Computed values

Task: estimate the r2SCAN result for HfNbFe2 (Fm-3m).
Answer: Hf–Fe nearest-neighbor distance 2.69 Å and Nb–Fe nearest-neighbor distance 2.69 Å

Task: estimate the r2SCAN result for B33 HfNi.
Answer: elongation of the Wulff polyhedron 1.09, equilibrium morphology flatness 1.012, surface area fraction of the dominant form on the equilibrium crystal shape 40 %, Wulff-averaged surface energy 2.04 J/m2, energy of formation of a 5 nm nanocrystal -0.239 eV atom⁻¹ and sphericity (Wulff construction) 0.93